Simulation summary

RbCaAs [P4/nmm, no. 129] / r²SCAN / total spin moment: 0.00 μB per formula unit
TiTa6V12WS38 [P1, no. 1] / r²SCAN (remark: the magnetic order is undecided) / total spin moment: 14.00 μB per formula unit
Y3Ni2Ge3Si [Amm2] / r²SCAN / total spin moment: 0.00 μB per formula unit
CeZnSbO [P4/nmm] / PBEsol / total spin moment: 0.98 μB per formula unit
SnTe3 [P4/mmm, no. 123] / r2SCAN+rVV10 / total spin moment: 0.00 μB per formula unit
YMgAlGeO6 [Ibca, no. 73] / r²SCAN / total spin moment: 0.00 μB per formula unit
TcMn2C [Cmcm] / r²SCAN / total spin moment: 0.00 μB per formula unit
CoCu [P4/mmm] / PBEsol / total spin moment: 1.76 μB per formula unit
CaVP4O12 [C2/c, no. 15] / r2SCAN+U / total spin moment: 3.00 μB per formula unit
PrAuPb [P63mc] / PBEsol+SOC (remark: another spin order may be lower) / total spin moment: 2.12 μB per formula unit
cubic CsVF3 / r2SCAN+D3(BJ) / total spin moment: 0.00 μB per formula unit
C4H14Cl2CoN2O6 [P2_1/c, no. 14] / r²SCAN (remark: another spin order may be lower) / total spin moment: 3.00 μB per formula unit
Zr5In2B8 [P-6m2] / PBEsol / total spin moment: 0.00 μB per formula unit
FeBiO4 [I4_1md, no. 109] / PBEsol (remark: other calculations of this phase find no net moment) / total spin moment: 3.05 μB per formula unit
Rb4MoO4(O2) [P1, no. 1] / r2SCAN+rVV10 / total spin moment: 0.00 μB per formula unit
Be5O2N2 [P-4m2, no. 115] / PBE / total spin moment: 0.00 μB per formula unit
AgCrS2 [R3m, no. 160] / PBE (remark: other calculations of this phase find no net moment) / total spin moment: 3.0 μB per formula unit
LaRh2O6 [P-31m, no. 162] / HSE06 (remark: other calculations of this phase find no net moment) / total spin moment: 3.00 μB per formula unit
Au2Zn2Sn [I4/mmm, no. 139] / r²SCAN / total spin moment: 0.00 μB per formula unit
ScCr2Pd9 [P4/mmm, no. 123] / r²SCAN / total spin moment: 0.00 μB per formula unit
Co2PtAl3 [P3m1] / PBEsol (remark: another spin order may be lower) / total spin moment: 3.17 μB per formula unit
NbMn3Ag2C [Fd-3m] / PBE (remark: another spin order may be lower) / total spin moment: 8.29 μB per formula unit
TiBiFe2O6 [R3, no. 146] / PBE+U (remark: not the ground state) / total spin moment: 9.0 μB per formula unit
UTaO5F [P2_1/c, no. 14] / r2SCAN+rVV10 / total spin moment: 0.00 μB per formula unit